Simulation summary

ZrAgGa2 (P4/mmm), at 4.5 GPa / r²SCAN (remark: without LO-TO splitting) / highest-frequency Γ mode without LO–TO splitting 237 cm^-1
Sc$_2$OS$_2$ (Cmc2$_1$) / rVV10 (remark: without LO-TO splitting) / highest-frequency Γ mode without LO–TO splitting 467 cm^-1
In4NPAs2 (P3m1), +3% biaxial strain in the (10-10) plane / GGA-PBEsol (remark: without LO-TO splitting) / highest-frequency Γ mode without LO–TO splitting 470 cm^-1
TaMoSi$_4$C$_6$ (P3m1) / GGA-PBEsol (remark: without LO-TO splitting) / highest-frequency Γ mode without LO–TO splitting 799 cm^-1
LaIrGa$_3$ (I4mm) / HSE (remark: without LO-TO splitting) / highest-frequency Γ mode without LO–TO splitting 230 cm^-1
Ag$_6$SbF$_{12}$ (R$\bar{3}$) / r²SCAN (remark: without LO-TO splitting) / highest-frequency Γ mode without LO–TO splitting 616 cm^-1
NbRhSi (F$\bar{4}$3m) / GGA-PBEsol (remark: without LO-TO splitting) / highest-frequency Γ mode without LO–TO splitting 295 cm^-1
NiAl$_3$ (Pmmm), +0.8% biaxial strain in the (001) plane / EAM (force field) (remark: without LO-TO splitting) / highest-frequency Γ mode without LO–TO splitting 376 cm^-1
wurtz-stannite Ag$_2$CdSiS$_4$, +1.6% biaxial strain in the (010) plane / HSE (remark: without LO-TO splitting) / highest-frequency Γ mode without LO–TO splitting 522 cm^-1
scheelite ErCrO$_4$ / r2SCAN+U (remark: without LO-TO splitting) / highest-frequency Γ mode without LO–TO splitting 834 cm^-1
WCu$_4$ (R$\bar{3}$m) / PET-OMat-S (machine-learned potential) (remark: without LO-TO splitting) / highest-frequency Γ mode without LO–TO splitting 240 cm^-1
HfRh$_6$Ga (P4/mmm) / PET-OMat-S (machine-learned potential) (remark: without LO-TO splitting) / highest-frequency Γ mode without LO–TO splitting 210 cm^-1